DFT (r2SCAN) predicts that monoclinic Cu3ScAl2O6 (space group C2/m) (remark: doubtful) has a directionally averaged hole effective mass (harmonic mean) of 3.221 m_0.
SCAN+rVV10 predicts that In2P2S2Te5Se (space group P1) has a directionally averaged hole effective mass (harmonic mean) of 0.646 m_0.